Sr4As2O [No. 139], Sr vacancy (V_Sr), site 4c at 0 0.5 0, in the growth that favours it most
functional: r²SCAN+rVV10 with HSE06 band edges
remark: further charges may be stable
defect formation energy at the valence band maximum (q = -1): 2.38 eV
defect formation energy at the valence band maximum (q = -2): 2.80 eV